Calculated properties

Calculations on Ni₉VSb₂ [P4/mmm, tetragonal] with r2SCAN meta-GGA yield a log moment slope with log volume of 4.22 and a hydrostatic bulk modulus of 196 GPa.

With r2SCAN meta-GGA, we obtain for ordered Ti₃In₀.₇₅Al₀.₂₅ [P4/mmm, tetragonal] a log moment slope with log volume of 1.46 and a hydrostatic bulk modulus of 97.9 GPa.

With r2SCAN+U, we obtain for SrMnTi(PO4)3 [Cc] a log moment slope with log volume of 0.09 and a hydrostatic bulk modulus of 103 GPa.

With r2SCAN meta-GGA, we obtain for RhCo₂Y₅ [I4/mcm, tetragonal] a log moment slope with log volume of 2.49 and a hydrostatic bulk modulus of 69.3 GPa.

Calculations on Ni6CuZn2 [C2/m] with r2SCAN meta-GGA yield a log moment slope with log volume of 1.87 and a hydrostatic bulk modulus of 189 GPa.

Calculations on Ru₂ZrBa₃O₉ [P6₃/mmc, hexagonal] with r2SCAN meta-GGA yield a log moment slope with log volume of 0.18 and a hydrostatic bulk modulus of 143 GPa.

With r2SCAN meta-GGA, we obtain for GaNi₈Ca₃ [R3m, rhombohedral] a log moment slope with log volume of 7.00 and a hydrostatic bulk modulus of 111 GPa.

With r2SCAN meta-GGA, we obtain for In₃Sr₅ [I4/mcm, tetragonal] a log moment slope with log volume of 0.75.

With r2SCAN meta-GGA, we obtain for ZnZr₄ [I4/m, tetragonal] a log moment slope with log volume of 3.29 and a hydrostatic bulk modulus of 91.2 GPa.

Calculations on PtLa₆Sb₂ [P6̄2m, hexagonal] with r2SCAN+rVV10 yield a log moment slope with log volume of 3.69 and a hydrostatic bulk modulus of 49.6 GPa.

With r2SCAN meta-GGA, we obtain for Sc3Co2Sn4 [C2/m] a log moment slope with log volume of 1.38 and a hydrostatic bulk modulus of 80.1 GPa.

Calculations on IrCoLaGe₂ [I4̄m2, tetragonal] with r2SCAN meta-GGA yield a log moment slope with log volume of 2.12 and a hydrostatic bulk modulus of 116 GPa.

Calculations on Ti₃MgSr₄O₁₂ [Im3̄m, cubic] with r2SCAN meta-GGA yield a log moment slope with log volume of 0.39 and a hydrostatic bulk modulus of 155 GPa.

With r2SCAN meta-GGA, we obtain for Mn₁₃Ge₂ [P1̄, triclinic] a log moment slope with log volume of 0.64 and a hydrostatic bulk modulus of 79.7 GPa.

With r2SCAN meta-GGA, we obtain for ZnCo₂Sc₂ [Immm, orthorhombic] a log moment slope with log volume of 3.08 and a hydrostatic bulk modulus of 109 GPa.

Calculations on AlPd₆Ti₅ [Immm, orthorhombic] with r2SCAN meta-GGA yield a log moment slope with log volume of -0.02 and a hydrostatic bulk modulus of 162 GPa.